Calculated properties

* AlCaKTe3 (space group Cmcm, no. 63): r²SCAN+rVV10 main component V_zz of the EFG tensor at K 0.35 ×10²¹ V/m², EFG asymmetry parameter η at the K site 0.86, K quadrupolar coupling constant C_Q (absolute value) 0.517 MHz, highest ν_NQR(K) 0.288 MHz, main component V_zz of the EFG tensor at Ca 1.60 ×10²¹ V/m², EFG asymmetry parameter η at the Ca site 0.27
* Cu2AsTeSe2 (space group Cmc2_1, no. 36): r2SCAN meta-GGA main component V_zz of the EFG tensor at Cu 3.16 ×10²¹ V/m², EFG asymmetry parameter η at the Cu site 0.33, Cu quadrupolar coupling constant C_Q (absolute value) 16.8 MHz, highest ν_NQR(Cu) 8.57 MHz, main component V_zz of the EFG tensor at As -10.1 ×10²¹ V/m², EFG asymmetry parameter η at the As site 0.48
* GaCo3Mn2 (space group Cmmm, no. 65): r2SCAN meta-GGA main component V_zz of the EFG tensor at Ga -1.24 ×10²¹ V/m², EFG asymmetry parameter η at the Ga site 0.25, Ga quadrupolar coupling constant C_Q (absolute value) 5.13 MHz, highest ν_NQR(Ga) 2.59 MHz
* Ir4Ni (space group I4/m, no. 87): r2SCAN meta-GGA main component V_zz of the EFG tensor at Ni 0.41 ×10²¹ V/m², EFG asymmetry parameter η at the Ni site 0.00, Ni quadrupolar coupling constant C_Q (absolute value) 1.61 MHz, highest ν_NQR(Ni) 0.807 MHz
* Li2Ni3GaO8 (space group C2/m): r²SCAN+U main component V_zz of the EFG tensor at Li -0.015 ×10²¹ V/m², EFG asymmetry parameter η at the Li site 0.18, Li quadrupolar coupling constant C_Q (absolute value) 0.015 MHz, highest ν_NQR(Li) 0.007 MHz, main component V_zz of the EFG tensor at Ga -5.03 ×10²¹ V/m², EFG asymmetry parameter η at the Ga site 0.60
* Y12SnSi4S28 (space group P1): r2SCAN meta-GGA main component V_zz of the EFG tensor at Sn 1.76 ×10²¹ V/m², EFG asymmetry parameter η at the Sn site 0.39
* Y2TlCsS4 (space group P-6m2, no. 187): r²SCAN+rVV10 main component V_zz of the EFG tensor at Y 2.05 ×10²¹ V/m², EFG asymmetry parameter η at the Y site 0.00
* InFe3Ge2 (space group P6/mmm, no. 191): r2SCAN meta-GGA main component V_zz of the EFG tensor at Ge -15.4 ×10²¹ V/m², EFG asymmetry parameter η at the Ge site 0.00, Ge quadrupolar coupling constant C_Q (absolute value) 72.8 MHz, highest ν_NQR(Ge) 12.1 MHz